Calculated properties

Crystal	Symmetry	Theory	Result
CsO2	C2/m, #12	r²SCAN	dω/dP of the highest-frequency phonon 5.7 cm-1/GPa; Grüneisen constant of the highest-frequency vibration 0.09; minimum mode Grüneisen parameter for frequencies at or above 50 cm-1 0.09; bulk modulus 20 GPa
Pr2Zn6Ge3	P-62m, #189	r²SCAN	dω/dP of the highest-frequency phonon 4.1 cm-1/GPa; Grüneisen constant of the highest-frequency vibration 1.41; minimum mode Grüneisen parameter for frequencies at or above 50 cm-1 1.4; bulk modulus 85 GPa
Ti3Zn3C	Fd-3m, #227	r²SCAN	dω/dP of the highest-frequency phonon 4.5 cm-1/GPa; Grüneisen constant of the highest-frequency vibration 1.07; minimum mode Grüneisen parameter for frequencies at or above 50 cm-1 0.24; bulk modulus 140 GPa
ordered CdSe0.25S0.75	R3m, #160	r2SCAN+rVV10	dω/dP of the highest-frequency phonon 6.5 cm-1/GPa; Grüneisen constant of the highest-frequency vibration 1.31; minimum mode Grüneisen parameter for frequencies at or above 50 cm-1 0.8; bulk modulus 61 GPa
B33 ZrPt	-	r²SCAN	dω/dP of the highest-frequency phonon 2.3 cm-1/GPa; Grüneisen constant of the highest-frequency vibration 2.12; minimum mode Grüneisen parameter for frequencies at or above 50 cm-1 1.4; bulk modulus 175 GPa
CoGaGe	P4/nmm, #129	r²SCAN	dω/dP of the highest-frequency phonon 4.0 cm-1/GPa; Grüneisen constant of the highest-frequency vibration 1.83; minimum mode Grüneisen parameter for frequencies at or above 50 cm-1 1.4; bulk modulus 129 GPa
BaPdAs2	Cmcm, #63	r²SCAN	dω/dP of the highest-frequency phonon 4.7 cm-1/GPa; Grüneisen constant of the highest-frequency vibration 1.72; minimum mode Grüneisen parameter for frequencies at or above 50 cm-1 1.0; bulk modulus 71 GPa
beta-YF3	-	r²SCAN	dω/dP of the highest-frequency phonon 5.6 cm-1/GPa; Grüneisen constant of the highest-frequency vibration 1.27; minimum mode Grüneisen parameter for frequencies at or above 50 cm-1 -0.5; bulk modulus 116 GPa
Sn3(PO4)F3	R3, #146	r²SCAN	dω/dP of the highest-frequency phonon 10.2 cm-1/GPa; Grüneisen constant of the highest-frequency vibration 0.17; bulk modulus 17 GPa
Sc6NiTe2	P-62m, #189	r²SCAN	dω/dP of the highest-frequency phonon 3.9 cm-1/GPa; Grüneisen constant of the highest-frequency vibration 1.24; minimum mode Grüneisen parameter for frequencies at or above 50 cm-1 0.8; bulk modulus 77 GPa
Ba3Mo2O9	R-3c, #167	r²SCAN	dω/dP of the highest-frequency phonon 3.3 cm-1/GPa; Grüneisen constant of the highest-frequency vibration 0.29; minimum mode Grüneisen parameter for frequencies at or above 50 cm-1 -0.14; bulk modulus 76 GPa
double perovskite Ca2AlTaO6	-	r²SCAN	dω/dP of the highest-frequency phonon 5.0 cm-1/GPa; Grüneisen constant of the highest-frequency vibration 1.13; minimum mode Grüneisen parameter for frequencies at or above 50 cm-1 0.76; bulk modulus 192 GPa
LuYO2(O2)	Cm	r²SCAN	dω/dP of the highest-frequency phonon 4.1 cm-1/GPa; Grüneisen constant of the highest-frequency vibration 0.75; minimum mode Grüneisen parameter for frequencies at or above 50 cm-1 0.75; bulk modulus 164 GPa